Compound & Space group & Functional & SC transition temperature (mu star = 0.10) [K] & SC transition temperature (mu star = 0.16) [K] \\
\hline
Ag1 Mn2 Ti3 & P4/mmm & r2SCAN & 0.15 & 0.00 \\
La1 Rh1 Si1 & P2₁3 & r2SCAN & 0.00 & 0.00 \\
Si1 Ta2 V3 & P6₃/mmc & r2SCAN & 12 & 7.0 \\
Cu1 Ir2 La2 & Immm & PBEsol + spin-orbit coupling & 2.3 & 1.0 \\